First-principles data

vdW-DF-cx predicts that MnFeO2 (P4/mmm, tetragonal) (remark: other calculations of this phase find no net moment) has a total magnetic moment of 6.78 μB/formula unit.
r2SCAN predicts that LiV7O16 (Pm, monoclinic) (remark: the magnetic order is undecided) has a net magnetic moment of 4.00 μB per formula unit.
PBE gives Re3S3ICl2 (P-1, triclinic) a magnetic moment of 0.00 μB per formula unit.
r2SCAN gives potassium aluminum molybdate (KAlMo2O8) (P-3m1, trigonal) a net moment per formula unit of 0.00 μB.